At the DFT (PBEsol) level, BaSrZr$_{2}$O$_{6}$ [Fm$\bar{3}$m] shows a unit-cell volume of 575.2 Å³, a number of formula units Z of 4 and a volume per atom of 14.38 Å³.

At the PET-OMat-S (machine-learned potential) level, ZrNbN2 [R-3m] shows a cell volume (hexagonal axes, 12 atoms) of 138.5 Å³.

According to r2SCAN meta-GGA, RhGaSb [F-43m] has a unit cell volume (Z = 4) of 230.0 Å³.

According to DFT (PBEsol), HgCdSeTe [Amm2] has a unit-cell volume of 211.8 Å³ and a number of formula units Z of 2.

According to r2SCAN meta-GGA, Ge$_{2}$BiSbTe$_{5}$ [Cm] has a volume of the conventional unit cell (18 atoms) of 589.6 Å³.

At the DFT (PBEsol) level, NbV$_{3}$As$_{4}$Te$_{4}$ [C2] shows a cell volume V (24 atoms) of 459.8 Å³.

According to r2SCAN meta-GGA, YHfGe [I4/mmm] has a volume of the unit cell (Z = 4) of 272.9 Å³.

According to HSE06 hybrid DFT, KY2CuSe4 [Cmcm] has a unit cell volume (32 atoms) of 825.9 Å³.

According to PET-OMAD-S (machine-learned potential), zinc-blende copper(I) chloride has a conventional cell volume of 147.8 Å³, a number of formula units Z of 4 and a volume per atom of 18.47 Å³.

According to DFT (PBEsol), SnZnSe2 [R-3m] has a volume of the conventional unit cell (hexagonal axes, 12 atoms) of 265.7 Å³ and a volume per atom of 22.14 Å³.

At the revTPSS level, TlAsSe2 [P21/c] shows a cell volume V of 1742 Å³ and a number of atoms in the cell of 64.

According to r2SCAN meta-GGA, purple plague (AuAl$_{2}$) has a volume of the unit cell (12 atoms) of 217.1 Å³.

At the r2SCAN meta-GGA level, SrLa$_{3}$Bi$_{3}$Te [P4/mmm] shows a unit-cell volume (Z = 1) of 297.0 Å³.

According to SCAN+rVV10, Hf2Sn3S6Se4 [P3m1] has a volume of the conventional unit cell of 359.8 Å³ and a number of atoms in the cell of 15.

At the r2SCAN meta-GGA level, Hf$_{5}$N$_{4}$ [P$\bar{3}$m1] shows a unit cell volume of 115.7 Å³ and a number of formula units Z of 1.

At the PBE+U level, EuPt$_{4}$Ge$_{12}$ [Im$\bar{3}$] shows a volume of the unit cell (Z = 2) of 671.2 Å³.

According to r2SCAN meta-GGA, β-BaHfP$_{2}$O$_{8}$ has a cell volume of 180.3 Å³, a number of formula units Z of 1 and a volume per atom of 15.03 Å³.

At the PBEsol+D4 level, carbon monoxide [Pnma] (remark: doubtful: it relaxed to a cell whose proportions differ from the given one's by over 8%) shows a unit cell volume of 181.6 Å³ and a number of formula units Z of 4.

At the SevenNet-0 (machine-learned potential) level, NbCoSi [F$\bar{4}$3m] shows a unit cell volume (12 atoms) of 180.3 Å³.

At the r2SCAN+D4 level, C$_{2}$N$_{4}$S$_{2}$ [C2/m] shows a unit cell volume (16 atoms) of 242.6 Å³ and a volume per atom of 15.16 Å³.

At the DFT (PBEsol) level, Hf2Ir2Co2GaAl [P-4m2] shows a volume of the unit cell of 115.7 Å³ and a number of atoms in the cell of 8.

At the r2SCAN+rVV10 level, La$_{3}$SnSb [Cmmm] shows a unit cell volume (Z = 4) of 662.8 Å³ and a volume per atom of 33.14 Å³.

At the r2SCAN+U level, GaVO$_{3}$ [P$\bar{1}$] shows a unit cell volume of 108.7 Å³ and a number of formula units Z of 2.

According to DFT (PBEsol), ordered IrGa$_{0.5}$Al$_{0.5}$ [P4/mmm] has a cell volume V (4 atoms) of 54.31 Å³.